Computed values

Task: estimate the r2SCAN meta-GGA result for AlVO4 [I41md].
Answer: volume of the unit cell 222.5 Å³ and number of atoms in the cell 24

Task: estimate the r²SCAN+rVV10 result for orthorhombic KCu₃Te₃ [Fmmm].
Answer: volume of the conventional unit cell (Z = 8) 1475 Å³